Simulation summary

When MgZrPdHg (F-43m) is calculated with PBEsol, the unit cell volume is 296.1 Å³ and the number of atoms in the cell is 16.
When NbCrN (P4/nmm) is calculated with vdW-DF-cx, the unit cell volume is 66.20 Å³ and the number of atoms in the cell is 6.